Calculated properties

Formula; Symmetry; System; Theory; Electronic heat capacity coefficient γ [mJ/(mol K²)]
Ni₅Ge; -; (100) surface slab, approx. thickness 11 Å, Pt instead of the outermost Ni; PBEsol+DMFT; 28.518
VPtSSe3; P3m1; on the lattice of TaPtSSe3; PBEsol+DMFT; 44.388